Simulation summary

formula & symmetry & method & result & experimental value \\
\hline
BaLaON & Pca21 & r2SCAN & static dielectric constant 15.6 & - \\
orthorhombic Bi$_2$AlNaCs$_2$ & Ibam & r2SCAN & density 5.13 g/cm³; energy above competing phases -61 meV/atom; cohesive energy 2.30 eV/atom & - \\
trigonal MnRaO$_2$ & P3$_1$21 & r2SCAN+U & volume 18.5 Å³/atom & - \\
Mg3N2 & Ia-3 & HSE06 & theoretical band gap 2.75 eV & band gap 2.8 eV (anti-bixbyite) \\